When SrO₂ in Immm is calculated with GGA-PBEsol, the unit cell volume is 89.96 Å³ and the number of atoms in the cell is 6. When cubic WO₃ is calculated with GGA-PBE, the conventional cell volume (Z = 1) is 55.86 Å³. We ran PET-OMat-S (machine-learned potential) on rutile GeO2 in P42/mnm and found that its unit cell volume is 58.55 Å³ and its number of atoms in the cell is 6. We ran PET-OMat-S (machine-learned potential) on Al₁₂V in Im-3 and found that its cell volume is 434.9 Å³ and its number of formula units Z is 2. We ran r2SCAN+D3(BJ) on AlInS₂O in C2 and found that its unit cell volume is 321.6 Å³ and its number of formula units Z is 4. When Ru₂MoZr in Fm-3m is calculated with r²SCAN, the unit cell volume (Z = 4) is 256.6 Å³ and the volume per atom is 16.04 Å³. We ran GGA-PBEsol on GaAlPt₂Ca in P4/nmm and found that its volume of the unit cell is 182.0 Å³, its number of atoms in the cell is 10 and its volume per atom is 18.20 Å³. When FeN₂ in Pnnm is calculated with r²SCAN, the cell volume (Z = 2) is 45.11 Å³ and the volume per atom is 7.518 Å³. We ran SCAN on α-V₂C and found that its cell volume V (12 atoms) is 128.5 Å³. When bcc Co is calculated with CHGNet 0.3.0 (machine-learned potential), the conventional cell volume (2 atoms) is 22.03 Å³. We ran r²SCAN on Co9Ga8Sb2 in P4/mmm and found that its unit cell volume is 257.1 Å³ and its number of atoms in the cell is 19. When SnKBr₃ in R3c is calculated with r2SCAN+rVV10, the unit cell volume (hexagonal axes) is 1088 Å³ and the number of formula units Z is 6. We ran r2SCAN+D3(BJ) on Cd₂TeCl₂ in P-3m1 and found that its conventional cell volume (Z = 1) is 130.5 Å³. We ran GGA-PBEsol on NiNb₄P in P4/mcc and found that its cell volume is 183.1 Å³, its number of atoms in the cell is 12 and its volume per atom is 15.26 Å³. When MoAg₂I₄O₁₄ in C2/c is calculated with r2SCAN0, the conventional cell volume (84 atoms) is 1236 Å³ and the volume per atom is 14.72 Å³. When Nb₂BiO₇ in P2₁/c is calculated with r2SCAN+rVV10, the cell volume is 1077 Å³ and the number of formula units Z is 8. We ran r²SCAN on CdCu₂SiS₄ in Ama2 and found that its unit cell volume is 638.6 Å³ and its number of formula units Z is 4. When VYS₄ in I4₁/a is calculated with r²SCAN, the cell volume V is 522.1 Å³ and the number of formula units Z is 4. We ran MS0 on Tl₂BaSe₂O₈ in R-3m and found that its unit cell volume (hexagonal axes, 39 atoms) is 678.4 Å³. We ran PET-OMAD-S (machine-learned potential) on BaAgP in P-6m2 and found that its unit cell volume (Z = 1) is 75.93 Å³. We ran rSCAN on InLaO₃ in Imma and found that its conventional cell volume is 282.1 Å³ and its number of formula units Z is 4. We ran GGA-PBEsol on SnGaCuSe₄ in I-4 and found that its volume of the conventional unit cell is 339.4 Å³ and its number of formula units Z is 2. We ran r2SCAN+rVV10 on KAsF₆ in P-3 and found that its volume of the unit cell (56 atoms) is 925.7 Å³. We ran MACE-MPA-0 (machine-learned potential) on Mg2CdZnSe4 in Pm and found that its unit cell volume (8 atoms) is 216.6 Å³.